crystal, space group, case, method, remark, result
Fe3Ni, P2/m, +1% uniaxial strain along [100], PBEsol+SOC, -, calculated band gap 0.00 eV
intermetallic MgAu2Sn, Fm-3m, -, HISS+SOC, without LO-TO splitting, highest zone-center phonon 188 cm-1
Sr3Ge2N2, P21/m, (101) surface, r²SCAN, -, surface energy 0.86 J/m2
AgInW2O8, P2/c, electrons, HSE06 + spin-orbit coupling, -, highest power factor over relaxation time (300 K) 12 ×10¹⁰ W/(m K² s); highest power factor over relaxation time (600 K) 17 ×10¹⁰ W/(m K² s); highest power factor over relaxation time (900 K) 18 ×10¹⁰ W/(m K² s)